Simulation summary

When HfZn6Zr5 (#65) is calculated with DFT-r2SCAN, the convex hull distance ΔE_hull is 6 meV per atom, the atomization energy per atom is 3.94 eV per atom, the total DOS at the Fermi energy is 0.16 per eV per atom, the band-structure Sommerfeld coefficient γ_band is 4.7 mJ/(mol K²), the density ρ is 7.80 g/cm^3 and the formation energy with SOC is -0.309 eV per atom.

When CNb2STe (#156) is calculated with r2SCAN+rVV10, the convex hull distance ΔE_hull is 5 meV per atom, the atomization energy per atom is 6.21 eV per atom, the total DOS at the Fermi energy is 0.22 per eV per atom, the band-structure Sommerfeld coefficient γ_band is 2.55 mJ/(mol K²), the density ρ is 6.70 g/cm^3 and the formation energy with SOC is -0.845 eV per atom.